compound & symmetry & functional & remark & result \\
\hline
GaIr$_{2}$Ca$_{2}$Si & P4mm & r2SCAN & - & conventional cell volume 122.2 Å³; number of atoms in the cell 6 \\
GdPtGa & Pnma & r2SCAN & - & conventional cell volume 237.7 Å³; number of atoms in the cell 12 \\
Cu$_{7}$Au$_{6}$ & R-3m & EAM (force field) & - & unit cell volume (hexagonal axes, Z = 3) 537.4 Å³ \\
TiZrLi$_{4}$Si$_{2}$O$_{10}$ & P4mm & PET-OMat-S (machine-learned potential) & - & volume of the conventional unit cell 195.1 Å³; number of formula units Z 1 \\
Zr$_{2}$YN$_{3}$ & Immm & r2SCAN & - & unit cell volume (Z = 2) 153.2 Å³ \\
Ti2Ru3Al & P4/mmm & r2SCAN+SOC & - & conventional cell volume (Z = 1) 84.20 Å³ \\
AlZnSbTe & R3m & OFR2 & - & volume of the conventional unit cell (hexagonal axes, Z = 3) 341.2 Å³ \\
cubic perovskite lithium barium hydride & - & r2SCAN & - & volume of the unit cell (Z = 1) 63.78 Å³; volume per atom 12.76 Å³ \\
Co$_{3}$La$_{2}$ & Cmce & PBEsol & - & unit cell volume (20 atoms) 361.7 Å³ \\
GaAs (gallium arsenide) & - & r2SCAN & - & cell volume V (Z = 4) 182.0 Å³ \\
SrCd6Ag4 & P-6m2 & r2SCAN & - & volume of the conventional unit cell (Z = 1) 246.0 Å³ \\
LiCrS2 & P-3m1 & PBE & not the ground state & volume of the conventional unit cell (4 atoms) 63.41 Å³ \\
AlIrTaLi & F-43m & vdW-DF3-opt1 & - & volume of the unit cell 230.0 Å³; number of formula units Z 4 \\
CoSrAsO$_{6}$ & P312 & PET-OMat-S+D3(BJ) (machine-learned potential) & - & cell volume V (9 atoms) 112.8 Å³ \\
GaZnSrSi$_{5}$As$_{2}$ & P-3m1 & r2SCAN & - & cell volume 866.8 Å³; number of atoms in the cell 40; volume per atom 21.67 Å³ \\
Pd2SeS & P42/mcm & r2SCAN+rVV10 & - & conventional cell volume 160.3 Å³; number of formula units Z 2 \\
Pt$_{2}$Pd$_{4}$Ge$_{3}$ & Amm2 & BEEF-vdW & - & conventional cell volume (18 atoms) 286.1 Å³ \\
ordered Sn$_{0.4}$Ge$_{0.6}$Te & C2/m & MACE-MPA-0 (machine-learned potential) & - & unit cell volume 584.2 Å³; number of atoms in the cell 20 \\
Pd$_{3}$NiIr$_{4}$Si$_{4}$ & I-42m & PET-OMat-S (machine-learned potential) & - & unit cell volume 337.4 Å³; number of atoms in the cell 24 \\
CrSO$_{4}$F & C2/c & r2SCAN+U & - & unit cell volume 320.6 Å³; number of formula units Z 4 \\
MoNbTl$_{4}$S$_{4}$ & Pm & rev-vdW-DF2 & - & cell volume V 230.3 Å³; number of atoms in the cell 10 \\
Ag$_{2}$Lu & I4/mmm & PBE0 & - & cell volume V 123.6 Å³; number of formula units Z 2 \\
ZnHgMgS$_{3}$ & P3m1 & r2SCAN & - & unit cell volume (Z = 1) 135.9 Å³ \\
Zn$_{3}$WZr$_{4}$ & P4/mmm & r2SCAN & - & unit cell volume 148.8 Å³; number of formula units Z 1; volume per atom 18.60 Å³ \\
Ca3Pd8Ga & R3m & r2SCAN & - & cell volume V (hexagonal axes, Z = 3) 661.3 Å³ \\
TiPoI$_{8}$ & C2 & r2SCAN+rVV10 & - & conventional cell volume (20 atoms) 802.4 Å³ \\
ZrHf$_{3}$Ge$_{4}$Sb$_{4}$ & I4mm & LDA & - & cell volume 478.9 Å³; number of formula units Z 2 \\
NiPd$_{3}$ & C2/c & r2SCAN & - & conventional cell volume 226.5 Å³; number of atoms in the cell 16; volume per atom 14.16 Å³ \\
CuLi$_{2}$N & P3m1 & PBE & - & volume of the unit cell 90.51 Å³; number of formula units Z 2 \\
SnPbAg$_{4}$Te$_{4}$ & P-3m1 & HSEsol & - & unit cell volume 270.6 Å³; number of formula units Z 1; volume per atom 27.06 Å³ \\
zero-dimensional perovskite tetracesium lead hexabromide & - & SCAN & - & volume of the conventional unit cell (hexagonal axes) 2839 Å³; number of atoms in the cell 66; volume per atom 43.01 Å³ \\
TiReO4 & I41md & r2SCAN & - & unit cell volume 255.6 Å³; number of atoms in the cell 24 \\